Calculated properties

compound & space group & case & method & remark & result \\
\hline
trigonal BaNpO$_{6}$Pt & #149 & - & DFT-r2SCAN & - & V$_{zz}$(Ba) -16.9 ×10²¹ V/m²; η of the EFG at Ba 0.00; Ba quadrupolar coupling magnitude 96.7 MHz; highest nuclear quadrupole resonance frequency of barium 48.3 MHz; V$_{zz}$(O) 10.8 ×10²¹ V/m²; η of the EFG at O 0.39 \\
monoclinic BiNb$_{3}$NiO$_{13}$Pb$_{3}$ & #9 & temperature: 300 & DFT-r2SCAN & - & four-phonon contribution to the total scattering rate of heat-carrying phonons at 300 K (BTE, r2SCAN) 24.5 %; cutoff MFP giving half of the total lattice thermal conductivity at 300 K by the BTE with the r2SCAN meta-GGA 1.0 nm \\
tetragonal F$_{4}$GdRb & #123 & - & DFT-r2SCAN & - & Gd quadrupolar coupling magnitude 227 MHz; highest nuclear quadrupole resonance frequency of gadolinium 114 MHz; V$_{zz}$(F) -3.17 ×10²¹ V/m²; η of the EFG at F 0.99 \\
monoclinic GeS$_{6}$Sn$_{4}$ & #9 & - & r²SCAN+rVV10 & - & 5s-projected electron count per Sn site in the occupied bands 1.8; VBM-referenced center of mass of the occupied Sn 5s partial DOS -5.45 eV; 5p-projected electron count per Sn site in the occupied bands 1.7; 4s-projected electron count per Ge site in the occupied bands 1.2; VBM-referenced center of mass of the occupied Ge 4s partial DOS -10.91 eV; 4p-projected electron count per Ge site in the occupied bands 2.2 \\
monoclinic Ga$_{2}$Ti$_{6}$Zn & #12 & - & DFT-r2SCAN & - & reflectivity for light of wavelength 450 nm 54 %; reflectivity for light of wavelength 550 nm 56 %; reflectivity for light of wavelength 633 nm 55 %; reflectivity for light of wavelength 650 nm 55 % \\
orthorhombic Al$_{6}$Fe & #63 & isolated Sn solute atom & DFT-r2SCAN & it replaces Al; with a chemical potential of 0.0 eV for the replaced atom & enthalpy of solution from the pure element 1.26 eV \\
tetragonal LiTi & #129 & - & DFT-PBEsol & - & basal-plane ρλ 12.97 10⁻¹⁶ Ω m²; (ρλ)_c 10.91 10⁻¹⁶ Ω m² \\
monoclinic Ba$_{3}$Sb$_{4}$Zn$_{2}$ & #12 & - & r²SCAN+rVV10 & - & formation energy from the elements -0.93 eV per atom \\
Dy4Te3S4 & C2/m & - & r²SCAN and r²SCAN+rVV10 & - & clamped-ion dielectric permittivity ε(∞) 7.75; optical refractive index 2.78; birefringence 0.384; reflectance in the transparent region below the gap 0.222; electronic contribution to the polarizability 49.5 Å³ per formula unit; max. polar LO freq. 328 cm^-1 \\
tetragonal Th$_{2}$N$_{2}$Te(101) on top of cubic NaCl(100), coincidence cell 2 & - & - & r²SCAN+rVV10 with HSE06 band edges & - & barrier height for holes going from the film to the substrate 3.76 eV; barrier height for electrons going from the substrate to the film -0.881 eV \\
rhombohedral Al$_{3}$Ca$_{2}$Ru & #166 & - & DFT-r2SCAN & - & 4d-projected electron count per Ru site in the occupied bands 7.7; occupied Ru 4d band center relative to the Fermi level -1.82 eV; 3p-projected electron count per Al site in the occupied bands 2.6; occupied Al 3p band center relative to the Fermi level -2.63 eV \\
tetragonal Br$_{2}$ClPbRb & #140 & - & r²SCAN+rVV10 & - & V$_{zz}$(Rb) -3.68 ×10²¹ V/m²; η of the EFG at Rb 0.00; Rb quadrupolar coupling magnitude 11.9 MHz; highest nuclear quadrupole resonance frequency of rubidium 5.93 MHz; V$_{zz}$(Pb) 2.77 ×10²¹ V/m²; η of the EFG at Pb 0.00 \\